Computed values

Compound, Space group, Functional, Remark, E_form [eV atom⁻¹], measured
CaFeNb2N4, Cmcm, r2SCAN meta-GGA, -, -1.1, -
Cs2LiAgF6, P-3m1, r2SCAN meta-GGA, -, -2.4, -
Ba6Ge5N2, Pmmn, r2SCAN meta-GGA, -, -0.7, -
MgYAuGa, F-43m, r2SCAN+D3(BJ), -, -0.7, -
Mg2VO3, C2/m, rMS-RPBEl, doubtful: it includes the strain energy of another functional's geometry, -2.3, -
TiNi2Pd, P4/mmm, r2SCAN meta-GGA, -, -0.5, -
Ti3Mn3Ir2RhSn3, Imm2, DFT (PBEsol), -, -0.4, -
ZrCoNiAl, F-43m, r2SCAN meta-GGA, -, -0.6, -
TlCuSbTe3, P21/m, r2SCAN+rVV10, -, -0.2, -
Be6SiO8, Pnma, r2SCAN meta-GGA, -, -2.9, -
Sn3S4Te2, P3m1, rev-vdW-DF2, -, -0.3, -
CsVSSe2, P-1, rSCAN, doubtful: it includes the strain energy of another functional's geometry, -1.1, -
Cu6AlSi, Pmm2, r2SCAN meta-GGA, -, -0.1, -
NiMn2TiO6, R3, r2SCAN+U, -, -2.2, -
C10H4Cl6N2, C2/c, r2SCAN+rVV10, -, -0.1, -
Ti5Cu, Cmmm, HSE06 hybrid DFT, -, 0.1, -
ordered LiNbSe1.5S0.5, P3m1, MS-PBEl, -, -1.1, -
ordered W0.75Mo0.25Te0.5Se1.5, P-6m2, r2SCAN+rVV10, -, -0.5, -
Tl3TaS4, I-43m, r2SCAN meta-GGA, -, -0.8, -
WGa2, Cmcm, LAK, doubtful: it includes the strain energy of another functional's geometry, 0.1, -
Sn4C3Ge, I-42m, TPSS, doubtful: it includes the strain energy of another functional's geometry, 0.6, -
BaLa3Y2ScHfO12, P1, r2SCAN meta-GGA, -, -3.7, -
VCoB, P-62m, r2SCAN meta-GGA, -, -0.5, -
monoclinic copper germanium sulphide, Cc, r2SCAN meta-GGA, -, -0.4, "formation enthalpy -213.7 kJ/mol, or -0.3691 eV/atom (298 K, EMF)"
Mg6InSn, P4/mmm, SevenNet-l3i5 (machine-learned potential), -, -0.1, -
CePr2SmN4, P2/m, r2SCAN meta-GGA, -, -1.6, -
LaPt4Ga6, P-6m2, r2SCAN meta-GGA, -, -0.8, -
YSc2AlC, P4/mmm, LAK, doubtful: it includes the strain energy of another functional's geometry, -0.6, -
HfMoN, P4/nmm, r2SCAN meta-GGA, -, -1.3, -
Li4CoSiO6, C2, r2SCAN+U, -, -2.2, -
Hf2Si, I4/mcm, r2SCAN+SOC, -, -0.8, formation enthalpy -0.65 eV/atom (298 K)
Sb3PS2Se4, Cm, r2SCAN+D3(BJ), doubtful: it relaxed to a cell whose proportions differ from the given one's by over 8%, -0.2, -